[DFT-r2SCAN] Hf4SnPbAs6 in I-42m, +1.6% biaxial strain in the (100) plane: lowest ω_opt(Γ) (< 0 if imaginary) = -30.29 cm-1
[DFT-r2SCAN] CuMg3O4 in Pm-3m: copper 3d density of states at the Fermi energy per eV per copper atom = 0.70, oxygen 2p density of states at the Fermi energy per eV per oxygen atom = 0.12
[r2SCANh] HgZn15Al16O16N16 in No. 8: calculated band-gap energy = 3.10 eV
[r2SCAN+rVV10] AgSbI in No. 2: energy above hull (E_hull) = 62 meV/atom, atomization energy per atom = 2.59 eV/atom, volumetric mass density = 6.21 g/cm³, energy of formation including the spin-orbit interaction = -0.111 eV/atom
[r2SCAN+rVV10] C28H34 in No. 2: bulk/shear modulus ratio = 2.81, speed of sound (longitudinal) = 3.81 km s⁻¹, shear sound velocity = 1.87 km s⁻¹, average speed of sound = 2.10 km s⁻¹, Debye characteristic temperature = 308 K, lower limit of lattice thermal conductivity = 1.0 W/(m·K)
[DFT-r2SCAN] Sc3N2 in No. 164: rms atomic displacement of scandium per Cartesian direction at 298 K = 0.062 Å, rms atomic displacement of nitrogen per Cartesian direction at 298 K = 0.068 Å
[r2SCAN+U shifted to the HSE06 gap] Mn3CrO6 in No. 148: n∞ = 2.50, optical dielectric constant = 6.23, n at 589 nm = 2.93, long-wavelength Δn = 0.029, refractive-index anisotropy at 589 nm = 0.288, direct absorption onset at α = 1 μm⁻¹ = 2.11 eV
[r2SCAN + spin-orbit coupling] kesterite Cu2ZnGeS4 in No. 82, mobile holes (h⁺) (remark: The undoped crystal's own electrons and holes change the coefficient by 10 μV/K or more up to 10¹⁸ per cm³ at 900 K, and the second set's often at heavier doping and lower temperature too. Those values hang on the gap, and on giving electrons and holes the same relaxation time. r2SCAN usually makes a gap too narrow. HSE06 gives these bands a gap of 1.91 eV): maximum S²σ/τ at room temperature = 17 ×10¹⁰ W/(m K² s), maximum S²σ/τ at 600 K = 46 ×10¹⁰ W/(m K² s), maximum S²σ/τ at 900 K = 68 ×10¹⁰ W/(m K² s)